AlBN$_2$ in Cm, No. 8
functional: DFT-PBEsol
cell volume: 129.6 Å³
number of formula units Z: 4

Ge$_2$Se$_3$Sn$_2$Te in Cm, No. 8
functional: hybrid DFT (HSE06)
unit cell volume: 424.7 Å³
number of formula units Z: 2

Hf$_3$MgPd$_4$ in P4/mmm, No. 123
functional: DFT (r2SCAN)
unit-cell volume: 141.8 Å³
number of atoms in the cell: 8

fcc Sb in Fm$\bar{3}$m, No. 225
functional: DFT-PBEsol
unit-cell volume (4 atoms): 104.8 Å³
volume per atom: 26.21 Å³

ordered Cs$_{0.5}$Na$_{1.5}$Se$_3$ in Cm, No. 8
functional: DFT-PBEsol
conventional cell volume (20 atoms): 545.6 Å³
volume per atom: 27.28 Å³

N$_4$Sc$_2$Sn$_3$ in P$\bar{3}$m1, No. 164
functional: rSCAN
unit cell volume: 130.8 Å³
number of formula units Z: 1
volume per atom: 14.53 Å³

Ca$_2$O$_4$Si in P6$_3$mc, No. 186
functional: DFT-PBEsol
cell volume V (Z = 2): 192.0 Å³

AlIn$_{16}$O$_{32}$Zn$_7$ in P$\bar{4}$3m, No. 215
functional: r2SCANh
unit-cell volume (Z = 1): 704.5 Å³

Ra2CaReO6 in Fm-3m
functional: DFT (r2SCAN)
unit cell volume (Z = 4): 608.0 Å³
volume per atom: 15.20 Å³

S$_3$Sc$_8$Se$_6$Te$_3$ in P2/m, No. 10
functional: rev-vdW-DF2
unit cell volume: 498.1 Å³
number of formula units Z: 1

Cd$_3$Gd in P6$_3$/mmc, No. 194
functional: PET-OMat-S (machine-learned potential)
unit-cell volume: 196.6 Å³
number of formula units Z: 2

ordered Hg$_{0.25}$Zn$_{0.75}$O in Pmn2$_1$, No. 31
functional: DFT (r2SCAN)
unit cell volume (16 atoms): 208.8 Å³

1T-S$_2$Ti
functional: r2SCAN+rVV10
cell volume V: 57.72 Å³
number of atoms in the cell: 3

H$_6$IrY in R$\bar{3}$m, No. 166
functional: DFT (r2SCAN)
unit-cell volume (hexagonal axes): 200.6 Å³
number of formula units Z: 3

O$_{12}$P$_3$RbSn$_2$ in R$\bar{3}$, No. 148
functional: DFT (r2SCAN)
volume of the conventional unit cell (hexagonal axes): 1450 Å³
number of formula units Z: 6
volume per atom: 13.43 Å³

AgCuIn₂SeSTe₂ in P1, triclinic
functional: MACE-MPA-0 (machine-learned potential)
unit-cell volume: 232.6 Å³
number of formula units Z: 1

antiperovskite InNSc$_3$
functional: r2SCAN-L
unit cell volume: 88.40 Å³
number of formula units Z: 1

CaF2 in Fm-3m
functional: DFT-PBE
unit-cell volume (Z = 4): 167.8 Å³

AsBrHg$_3$S$_4$ in P6$_3$mc, No. 186
functional: SCAN
unit-cell volume: 462.2 Å³
number of formula units Z: 2

ilmenite-type CdO$_3$Sn
functional: DFT-PBEsol
cell volume (hexagonal axes): 389.3 Å³
number of atoms in the cell: 30
volume per atom: 12.98 Å³

BaRhZn$_2$ in R3m, No. 160
functional: DFT (LDA)
cell volume (hexagonal axes): 265.3 Å³
number of formula units Z: 3

C$_4$GeSi$_3$ in P3m1, No. 156
functional: DFT-PBE
unit cell volume: 87.27 Å³
number of formula units Z: 1

HfO$_4$Sn in I$\bar{4}$m2, No. 119
functional: DFT-PBEsol
cell volume V (12 atoms): 167.1 Å³

LaTe$_2$Tl in R$\bar{3}$m, No. 166
functional: DFT (r2SCAN)
volume of the unit cell (hexagonal axes, 12 atoms): 460.0 Å³
volume per atom: 38.33 Å³